Simulation summary

Compound  Space group  Case  Theory  Remark  Result  measured
Ca2Y3Se6  C2/m  -  r2SCAN+rVV10  -  mean Bader charge (Ca) 1.47 e; mean Bader charge (Y) 1.89 e; mean Bader charge (Se) -1.43 e  -
Zr(BH₄)₄  P-43m, cubic  -  r2SCAN+rVV10  -  distance to the next valence band 0.37 eV  -
ZrCdAl₂  P4/mmm, tetragonal  with the lattice vectors of ZrGaAl₂  HSEsol+SOC  -  elastic constant C13 79.75 GPa; elastic constant C33 252.3 GPa; elastic constant C44 90.34 GPa; Poisson's ratio (Hill average) 0.238; longitudinal speed of sound in a polycrystal 6.545 km/s; transverse speed of sound in a polycrystal 3.835 km/s  -
VWO₄  I4₁md, tetragonal  -  DFT-HSE06  -  calculated band gap 0.92 eV  -
CaNi3AgB  P6/mmm  -  DFT-r2SCAN  -  highest phonon energy 81 meV  -
Mn₂Al  I4/mmm, tetragonal  -  DFT-r2SCAN  -  energy of formation -0.19 eV/atom  -
K₂PuSnBr₈  P2/m, monoclinic  -  r2SCAN+U  -  nearest neighbours (Sn–Br) 2.71 Å; nearest neighbours (Pu–Br) 2.82 Å; nearest neighbours (K–Br) 3.18 Å  -
Ba6ZnRu2O12  C2/m  -  DFT-r2SCAN  -  mean Bader basin volume (Ba) 23.2 Å³; mean Bader basin volume (Zn) 8.8 Å³; mean Bader basin volume (Ru) 9.7 Å³; mean Bader basin volume (O) 13.4 Å³  -
Sr₅Fe₃W₂O₁₅  I4/m, tetragonal  -  DFT-HSE06  -  calculated gap of one spin 3.90 eV  -
Sr₂Mg₂In₃  Cmcm, orthorhombic  -  DFT-r2SCAN  -  energy of formation -0.42 eV/atom  -
LaRh₂Li₄  I4/mmm, tetragonal  -  MACE-MPA-0 (machine-learned potential)  without LO-TO splitting  top optical phonon 438 cm-1  -
Hf₂Ta₂C₃  C2/m, monoclinic  -  DFT-r2SCAN  -  shear modulus 157 GPa; Young's modulus 384 GPa  -
wurtzite InSb  -  uniaxially strained by -0.75% along [0001]  DFT-r2SCAN  doubtful: the gap is so narrow that the bands may be crossed or inverted  calculated smallest direct gap 0.103 eV  unstrained InSb (sphalerite, F-43m): band gap 0.18 eV (at Γ)
C₇H₁₄N₄O₃  P-1, triclinic  -  r2SCAN+rVV10 shifted to the HSE06 gap  -  refractive index at 589 nm (at 43° from c) 1.49; refractive index at 589 nm (at 27° from a) 1.81; refractive index at 589 nm (at 44° from b) 1.82  -
NiCr2TiO6  R3  -  r2SCAN+U and HSE06  signs depend on the cell's orientation  piezoelectric strain coefficient (d11) 0.6 pC/N; piezoelectric strain coefficient (d14) 2.2 pC/N; piezoelectric strain coefficient (d15) -5.6 pC/N; piezoelectric strain coefficient (d22) -1.3 pC/N; piezoelectric strain coefficient (d31) -0.5 pC/N; piezoelectric strain coefficient (d33) -0.1 pC/N  -
InGaV₂O₆  Pna2₁, orthorhombic  -  r2SCAN+U  -  calculated least direct gap 1.53 eV  -